Calculated properties

cubic Laves phase Co$_2$Nb, (311)-oriented surface by r2SCAN -> specific surface energy 2.70 J/m^2
Ti$_4$PuCa$_3$O$_{12}$ in Pm by r2SCAN+U -> theoretical band gap including spin-orbit coupling 0.00 eV
La8Sn5P in I-4, Sb substituting for Sn (site 1 of 2), 1 in 10 by r2SCAN -> unit-cell parameter a 9.681 Å, c lattice constant 9.755 Å, avg. dopant–NN distance (8 neighbors) 3.400 Å, ΔV$_{atom}$/V$_{atom}$ -0.302 %
C$_7$H$_8$N$_2$OS in P2$_1$/c by r2SCAN+rVV10 -> a-axis hole mass m$_h$,a 10 m_0, hole eff. mass (b direction) 23 m_0